Calculated properties

1. ZnHfN2 (P3m1), temperature: 300, mass of: N, mass: 7.0: Boltzmann equation in the hybrid HSE06, with N's mass set to 7 orientationally averaged κ_ph at room temperature from the BTE with HSE06 force constants and an artificial mass for one element 11.29 W/m-K, lattice thermal conductivity along the most conductive direction at room temperature from the Boltzmann transport equation (HSE06, atomic mass of one element changed) 11.85 W/m-K, smallest principal value of the HSE06 BTE lattice thermal conductivity tensor at room temperature with the mass of one element artificially altered 10.17 W/m-K, κ_ph along the most conductive direction divided by κ_ph along the least conductive at room temperature (Peierls–Boltzmann equation, HSE06, one element's mass artificially changed) 1.16, mean lattice thermal conductivity κ_l at room temperature from HSE06 Boltzmann transport, with all elements monoisotopic and one assigned a different mass 11.49 W/m-K, average fractional linewidth Γ/ω at room temperature from the HSE06 phonon BTE with a fictitious mass for one atomic species 2.49 %